Simulation summary

tetragonal Mg$_{2}$CuSi$_{2}$ (No. 127) was studied in r2SCAN+SOC, where its cell volume (10 atoms) equals 164.2 Å³ and its volume per atom equals 16.42 Å³.
Within DFT (LDA), BaHfN2 (P4/nmm) is found to have a conventional cell volume (8 atoms) of 137.5 Å³.
TaRhNiZn (I-4m2) was studied in DFT-PBEsol, where its volume of the unit cell (Z = 2) equals 108.1 Å³.
Within revTPSS, L12 Ni3Mn (Pm-3m) is found to have a conventional cell volume of 43.29 Å³ and a number of atoms in the cell of 4.
Within DFT (r2SCAN), ScPd5As (P4/mmm) is found to have a conventional cell volume of 112.1 Å³ and a number of formula units Z of 1.
CuIn6Sb2 (P-62m) was studied in DFT-PBEsol, where its unit-cell volume (Z = 1) equals 219.6 Å³.
monoclinic SrMn$_{7}$O$_{8}$ (No. 4) was studied in r2SCAN+U, where its unit cell volume equals 443.5 Å³ and its number of formula units Z equals 2.
Within DFT (r2SCAN), rhombohedral Mg$_{15}$SnB$_{144}$N$_{16}$ (No. 160) is found to have a cell volume (hexagonal axes) of 4176 Å³ and a number of atoms in the cell of 528.
Within vdW-DF2, orthorhombic TlTaS$_{3}$ (No. 62) is found to have a cell volume V (Z = 4) of 525.4 Å³.
Within DFT (LDA), trigonal Sn$_{2}$GeTe$_{3}$ (No. 164) is found to have a cell volume of 170.1 Å³ and a number of atoms in the cell of 6.
Within DFT (r2SCAN), monoclinic Lu$_{2}$MoO$_{5}$ (No. 12) is found to have a cell volume (64 atoms) of 803.2 Å³.
Within hybrid DFT (HSE06), hexagonal Sc$_{3}$AlN$_{2}$ (No. 194) is found to have a unit cell volume of 173.5 Å³ and a number of formula units Z of 2.
Within PBE+U, rhombohedral LiMn$_{5}$O$_{8}$ (No. 160) is found to have a unit-cell volume (hexagonal axes) of 469.1 Å³ and a number of atoms in the cell of 42.
Within DFT-PBEsol, tetragonal BaAgSb (No. 109) is found to have a cell volume (12 atoms) of 368.3 Å³ and a volume per atom of 30.69 Å³.
trigonal YScNpO$_{6}$ (No. 163) was studied in DFT (r2SCAN), where its volume of the conventional unit cell equals 247.5 Å³, its number of formula units Z equals 2 and its volume per atom equals 13.75 Å³.
monoclinic Ti$_{2}$PdNiSi$_{4}$ (No. 6) was studied in DFT-PBEsol, where its unit cell volume equals 113.0 Å³ and its number of atoms in the cell equals 8.
RhNi2Mg3 (P4/mmm) was studied in r2SCAN+rVV10, where its unit cell volume (Z = 1) equals 83.55 Å³.
trigonal MnVAsP (No. 156) was studied in CHGNet 0.3.0 (machine-learned potential), where its volume of the conventional unit cell (Z = 1) equals 55.10 Å³.
Within DFT (r2SCAN), trigonal Cr$_{3}$NiPb$_{4}$ (No. 164) is found to have a unit cell volume of 179.1 Å³ and a number of atoms in the cell of 8.
Within DFT (r2SCAN), orthorhombic Cu$_{7}$Si$_{2}$ (No. 63) is found to have a volume of the unit cell of 418.0 Å³ and a number of formula units Z of 4.
NbSi3C4 (R3m) was studied in GFN1-xTB (tight binding), where its unit cell volume (hexagonal axes, 24 atoms) equals 285.5 Å³.
Au2Al3Pb (P-3m1) was studied in DFT-PBEsol, where its volume of the conventional unit cell equals 247.1 Å³ and its number of formula units Z equals 2.
orthorhombic KY$_{3}$ThCoNi$_{2}$C$_{9}$ (No. 31) was studied in DFT (r2SCAN), where its volume of the unit cell (34 atoms) equals 493.3 Å³ and its volume per atom equals 14.51 Å³.
Within DFT-PBEsol, D019 Fe$_{3}$Ga is found to have a unit cell volume of 92.34 Å³ and a number of atoms in the cell of 8.
rock-salt tantalum carbide was studied in BLYP, where its volume of the unit cell (Z = 4) equals 92.56 Å³.
Within DFT (r2SCAN), CeCo2P2 (P4/nmm) is found to have a unit cell volume (10 atoms) of 142.0 Å³.
orthorhombic Mn$_{2}$SnS$_{4}$ (No. 65) was studied in MACE-MPA-0 (machine-learned potential), where its conventional cell volume equals 283.8 Å³, its number of atoms in the cell equals 14 and its volume per atom equals 20.27 Å³.
Within PET-OMat-S (machine-learned potential), tetragonal ordered MgIn$_{0.75}$Ga$_{0.25}$ (No. 123) is found to have a cell volume (8 atoms) of 179.7 Å³.
Within DFT-PBE, In2B3Sb5 (R3m) is found to have a unit-cell volume (hexagonal axes) of 747.6 Å³ and a number of formula units Z of 3.
cubic Ba$_{3}$MgGe$_{2}$ (No. 224) was studied in DFT (LDA), where its unit-cell volume (12 atoms) equals 434.9 Å³.
Within optB86b-vdW, AgCu (P4/nmm) is found to have a unit cell volume (Z = 2) of 57.72 Å³.
hexagonal ZrNi$_{4}$B (No. 191) was studied in DFT (r2SCAN), where its unit cell volume equals 137.6 Å³, its number of atoms in the cell equals 12 and its volume per atom equals 11.47 Å³.